Calculated properties

- BaCaTiSnO6 in F-43m: MACE-MPA-0 (machine-learned potential) volume per atom 13 Å³/atom
- Sr3InO in C2/c, #15: r2SCAN+rVV10 EFG tensor eigenvalue Vzz for In 8.80 ×10²¹ V/m², In quadrupolar asymmetry parameter ηQ 0.23, size of the In NMR quadrupolar coupling CQ 164 MHz, highest zero-field quadrupole resonance frequency of the In nuclei 27.3 MHz, EFG tensor eigenvalue Vzz for O 2.18 ×10²¹ V/m², O quadrupolar asymmetry parameter ηQ 0.04
- CsNa2P in Fm-3m, #225: DFT-PBEsol (remark: doubtful) electron effective mass m* 0.32 mₑ
- ordered ScIn0.5Al0.5 in P4/mmm, #123: DFT (r2SCAN) size of the In NMR quadrupolar coupling CQ 229 MHz, highest zero-field quadrupole resonance frequency of the In nuclei 38.2 MHz, EFG tensor eigenvalue Vzz for Al -2.62 ×10²¹ V/m², Al quadrupolar asymmetry parameter ηQ 0.00, size of the Al NMR quadrupolar coupling CQ 9.27 MHz, highest zero-field quadrupole resonance frequency of the Al nuclei 2.78 MHz
- rock-salt CsF in Fm-3m, +1.5% biaxial strain in the (001) plane: DFT-PBEsol lowest zone-centre optic mode frequency (negative when imaginary) 96.68 1/cm
- Ba2Pd2SbAs in P-6m2, #187: r2SCAN+rVV10 Re εr at 633 nm wavelength 2.6, dielectric loss factor ε″ at 633 nm wavelength 9.4
- NiRhSe4 in P2/m, #10: r2SCAN+rVV10 3d orbital population per Ni atom (occupied states) 8.6, normalized first moment of the occupied Ni 3d projected density of states about EF -2.56 eV, 4d orbital population per Rh atom (occupied states) 7.9, normalized first moment of the occupied Rh 4d projected density of states about EF -2.68 eV, 4p orbital population per Se atom (occupied states) 4.3, normalized first moment of the occupied Se 4p projected density of states about EF -3.46 eV
- RbZr4O2N3 in R-3m, #166: DFT (r2SCAN) elastic shear modulus 99 GPa, Young's modulus 247 GPa
- Ti4Ni2As3 in Amm2, #38: DFT (r2SCAN) volume per atom 14 Å³/atom
- CaAgTl(10-11) slab in P-6m2, #187: DFT (r2SCAN) (remark: perhaps lowered by a distortion) surface energy per unit area 0.7 J/m2
- Ni2Co3O8 in P-1, #2: r2SCAN+U partial DOS of Ni 3d states at EF per eV and Ni atom 0.079, partial DOS of Co 3d states at EF per eV and Co atom 0.075, partial DOS of O 2p states at EF per eV and O atom 0.069
- Ba8AuGe2 in C2/m: DFT (r2SCAN) bulk modulus B 15.4 GPa
- WSe2/MoSSe vdW heterojunction: r2SCAN+rVV10 interlayer binding energy per unit area 17.58 meV/Å^2, d_interlayer 3.541 Å, interface dipole energy -0.019 eV
- SrNp4O12 in C2/m, #12: hybrid DFT (HSE06) theoretical minimum vertical gap between the valence and conduction bands 2.03 eV
- Ca2HgO2Br2 in C2/m, #12: hybrid DFT (HSE06) theoretical VBM–CBM gap 4.1 eV
- clinopyroxene CaZnGe2O6 in C2/c, V on Zn's site: r2SCAN with HSE06 band edges (remark: further charges may be stable) ZPL position for electron capture by a center of charge +2 2.59 eV, reorganization energy for electron capture by the q = +2 defect 0.88 eV, average phonon energy for electron capture in charge state +2 82 meV, Huang–Rhys factor (lower bound) for electron capture in the +2 charge state 10.8, classical electron capture barrier for charge state +2 0.83 eV, emission maximum assuming radiative electron capture by a center of charge +2 1.71 eV